Simulation summary

Within r²SCAN with HSE06's shift, non-crystalline germanium-tellurium-selenium (26 at.% Ge, 40 at.% Te and 34 at.% Se) (remark: a learned potential made the glass) is found to have an index of refraction at 1550 nm of 3.153.